First-principles data

Al0.5La0.5O1.09N0.27/4H-SiC by dielectric-dependent PBE0 (remark: a learned potential made the glass) -> calculated band gap of the dielectric 4.51 eV
Ti0.7Ba0.3O1.46N0.16/gallium nitride by dielectric-dependent PBE0 (remark: a learned potential made the glass) -> calculated band gap of the dielectric 4.652 eV
amorphous Ca2Y2O5 on GaN by dielectric-dependent PBE0 (remark: a learned potential made the glass) -> calculated band gap of the dielectric 5.328 eV
Lu0.6B0.4O1.5/gallium nitride by dielectric-dependent PBE0 (remark: a learned potential made the glass) -> calculated band gap of the dielectric 6.790 eV